Formula & Space group & Method & Result \\
\hline
ThCd2 & P6/mmm & DFT (r2SCAN) & V$_{zz}$ at the Th nucleus 23.9 ×10²¹ V/m²; asymmetry parameter η of the Th EFG tensor 0.00; Th NQCC (absolute value) 1801 MHz; highest-frequency Th NQR line 540 MHz; V$_{zz}$ at the Cd nucleus 5.63 ×10²¹ V/m²; asymmetry parameter η of the Cd EFG tensor 0.00 \\
monoclinic CuZn$_{2}$SeO$_{6}$ & #15 & r²SCAN+U & V$_{zz}$ at the Cu nucleus -19.9 ×10²¹ V/m²; asymmetry parameter η of the Cu EFG tensor 0.17; Cu NQCC (absolute value) 106 MHz; highest-frequency Cu NQR line 53.3 MHz; V$_{zz}$ at the Zn nucleus -3.58 ×10²¹ V/m²; asymmetry parameter η of the Zn EFG tensor 0.64 \\
tetragonal CrCo$_{2}$InC & #123 & DFT (r2SCAN) & V$_{zz}$ at the C nucleus -1.35 ×10²¹ V/m²; asymmetry parameter η of the C EFG tensor 0.00 \\
trigonal Sr$_{3}$NiTc$_{2}$O$_{9}$ & #164 & r²SCAN+U & V$_{zz}$ at the Ni nucleus -0.63 ×10²¹ V/m²; asymmetry parameter η of the Ni EFG tensor 0.01; Ni NQCC (absolute value) 2.45 MHz; highest-frequency Ni NQR line 1.23 MHz; V$_{zz}$ at the Tc nucleus 4.01 ×10²¹ V/m²; asymmetry parameter η of the Tc EFG tensor 0.15 \\
tetragonal ThBiSb & #129 & r²SCAN+rVV10 & V$_{zz}$ at the Th nucleus 7.35 ×10²¹ V/m²; asymmetry parameter η of the Th EFG tensor 0.00; Th NQCC (absolute value) 553 MHz; highest-frequency Th NQR line 166 MHz; V$_{zz}$ at the Bi nucleus -68.3 ×10²¹ V/m²; asymmetry parameter η of the Bi EFG tensor 0.00 \\
tetragonal Ni$_{5}$InTe & #123 & DFT (r2SCAN) & V$_{zz}$ at the In nucleus -3.59 ×10²¹ V/m²; asymmetry parameter η of the In EFG tensor 0.00; In NQCC (absolute value) 67.0 MHz; highest-frequency In NQR line 11.2 MHz; V$_{zz}$ at the Te nucleus 4.79 ×10²¹ V/m²; asymmetry parameter η of the Te EFG tensor 0.00 \\
cubic Fr$_{2}$MgFe(CN)$_{6}$ & #225 & DFT (r2SCAN) & V$_{zz}$ at the Fr nucleus 0.00 ×10²¹ V/m²; V$_{zz}$ at the Mg nucleus 0.00 ×10²¹ V/m²; V$_{zz}$ at the Fe nucleus 0.00 ×10²¹ V/m²; V$_{zz}$ at the C nucleus -6.28 ×10²¹ V/m²; asymmetry parameter η of the C EFG tensor 0.00; V$_{zz}$ at the N nucleus -6.07 ×10²¹ V/m² \\
monoclinic CsYMo$_{2}$O$_{8}$ & #13 & DFT (r2SCAN) & V$_{zz}$ at the Cs nucleus 7.19 ×10²¹ V/m²; asymmetry parameter η of the Cs EFG tensor 0.41; Cs NQCC (absolute value) 0.596 MHz; highest-frequency Cs NQR line 0.125 MHz; V$_{zz}$ at the Y nucleus -6.62 ×10²¹ V/m²; asymmetry parameter η of the Y EFG tensor 0.03 \\
monoclinic Rb$_{2}$PuBr$_{6}$ & #14 & r²SCAN+U & V$_{zz}$ at the Rb nucleus 1.08 ×10²¹ V/m²; asymmetry parameter η of the Rb EFG tensor 0.70; Rb NQCC (absolute value) 3.50 MHz; highest-frequency Rb NQR line 1.89 MHz \\
monoclinic CaBiF$_{5}$ & #15 & DFT (r2SCAN) & V$_{zz}$ at the Ca nucleus -3.68 ×10²¹ V/m²; asymmetry parameter η of the Ca EFG tensor 0.34; Ca NQCC (absolute value) 3.63 MHz; highest-frequency Ca NQR line 0.770 MHz; V$_{zz}$ at the Bi nucleus 25.2 ×10²¹ V/m²; asymmetry parameter η of the Bi EFG tensor 0.44 \\
rhombohedral K$_{2}$TlGa$_{3}$F$_{12}$ & #166 & DFT (r2SCAN) & V$_{zz}$ at the K nucleus -1.55 ×10²¹ V/m²; asymmetry parameter η of the K EFG tensor 0.00; K NQCC (absolute value) 2.26 MHz; highest-frequency K NQR line 1.13 MHz; V$_{zz}$ at the Tl nucleus 5.94 ×10²¹ V/m²; asymmetry parameter η of the Tl EFG tensor 0.00 \\
tetragonal AgAu$_{2}$Bi & #123 & DFT (r2SCAN) & V$_{zz}$ at the Ag nucleus 3.39 ×10²¹ V/m²; asymmetry parameter η of the Ag EFG tensor 0.00; V$_{zz}$ at the Bi nucleus -10.2 ×10²¹ V/m²; asymmetry parameter η of the Bi EFG tensor 0.00; Bi NQCC (absolute value) 104 MHz; highest-frequency Bi NQR line 17.3 MHz \\
hexagonal YAg$_{3}$Zn$_{2}$ & #194 & DFT (r2SCAN) & V$_{zz}$ at the Y nucleus -3.02 ×10²¹ V/m²; asymmetry parameter η of the Y EFG tensor 0.00; V$_{zz}$ at the Zn nucleus 3.94 ×10²¹ V/m²; asymmetry parameter η of the Zn EFG tensor 0.00; Zn NQCC (absolute value) 11.6 MHz; highest-frequency Zn NQR line 3.49 MHz \\
tetragonal CaAu$_{2}$AlSi & #119 & DFT (r2SCAN) & V$_{zz}$ at the Ca nucleus 2.12 ×10²¹ V/m²; asymmetry parameter η of the Ca EFG tensor 0.00; Ca NQCC (absolute value) 2.09 MHz; highest-frequency Ca NQR line 0.449 MHz; V$_{zz}$ at the Al nucleus -1.46 ×10²¹ V/m²; asymmetry parameter η of the Al EFG tensor 0.00 \\
trigonal Pt$_{2}$SbTe$_{3}$ & #164 & r²SCAN+rVV10 & V$_{zz}$ at the Sb nucleus 12.9 ×10²¹ V/m²; asymmetry parameter η of the Sb EFG tensor 0.00; Sb NQCC (absolute value) 169 MHz; highest-frequency Sb NQR line 50.8 MHz; V$_{zz}$ at the Te nucleus 2.43 ×10²¹ V/m²; asymmetry parameter η of the Te EFG tensor 0.95 \\
orthorhombic ordered Ta$_{0.5}$Nb$_{0.5}$Pt & #65 & DFT (r2SCAN) & V$_{zz}$ at the Nb nucleus -1.15 ×10²¹ V/m² \\
C13H12N4O3S & P21/m & r²SCAN+rVV10 & V$_{zz}$ at the S nucleus 16.5 ×10²¹ V/m²; asymmetry parameter η of the S EFG tensor 0.55; S NQCC (absolute value) 27.7 MHz; highest-frequency S NQR line 14.5 MHz \\
cubic Sc$_{6}$HfS$_{8}$ & #225 & DFT (r2SCAN) & V$_{zz}$ at the Sc nucleus -0.56 ×10²¹ V/m²; asymmetry parameter η of the Sc EFG tensor 0.07; Sc NQCC (absolute value) 3.00 MHz; highest-frequency Sc NQR line 0.643 MHz; V$_{zz}$ at the Hf nucleus 0.00 ×10²¹ V/m² \\
orthorhombic Ti$_{3}$Ru$_{4}$Al & #47 & DFT (r2SCAN) & V$_{zz}$ at the Al nucleus 0.74 ×10²¹ V/m²; asymmetry parameter η of the Al EFG tensor 0.45; Al NQCC (absolute value) 2.63 MHz; highest-frequency Al NQR line 0.762 MHz \\
orthorhombic La$_{4}$GaBiO & #63 & r²SCAN+rVV10 & V$_{zz}$ at the Ga nucleus -2.06 ×10²¹ V/m²; asymmetry parameter η of the Ga EFG tensor 0.77; Ga NQCC (absolute value) 8.52 MHz; highest-frequency Ga NQR line 4.66 MHz; V$_{zz}$ at the Bi nucleus 13.0 ×10²¹ V/m²; asymmetry parameter η of the Bi EFG tensor 0.36 \\
Y3Co2Ge3 & Cmcm & DFT (r2SCAN) & V$_{zz}$ at the Co nucleus -5.75 ×10²¹ V/m²; asymmetry parameter η of the Co EFG tensor 0.89; Co NQCC (absolute value) 58.4 MHz; highest-frequency Co NQR line 11.5 MHz \\
PdCu4Ga4 & I4/mmm & DFT (r2SCAN) & V$_{zz}$ at the Pd nucleus -3.37 ×10²¹ V/m²; asymmetry parameter η of the Pd EFG tensor 0.00; Pd NQCC (absolute value) 53.7 MHz; highest-frequency Pd NQR line 16.1 MHz; V$_{zz}$ at the Cu nucleus 2.13 ×10²¹ V/m²; asymmetry parameter η of the Cu EFG tensor 0.83 \\
SrCuGa & P-62m & DFT (r2SCAN) & V$_{zz}$ at the Sr nucleus 4.37 ×10²¹ V/m²; asymmetry parameter η of the Sr EFG tensor 0.15; Sr NQCC (absolute value) 32.2 MHz; highest-frequency Sr NQR line 5.36 MHz; V$_{zz}$ at the Ga nucleus -2.48 ×10²¹ V/m²; asymmetry parameter η of the Ga EFG tensor 0.24 \\
orthorhombic CaPd$_{2}$Ge & #62 & DFT (r2SCAN) & V$_{zz}$ at the Ca nucleus 1.73 ×10²¹ V/m²; asymmetry parameter η of the Ca EFG tensor 0.62; Ca NQCC (absolute value) 1.70 MHz; highest-frequency Ca NQR line 0.350 MHz; V$_{zz}$ at the Pd nucleus 5.83 ×10²¹ V/m²; asymmetry parameter η of the Pd EFG tensor 0.71 \\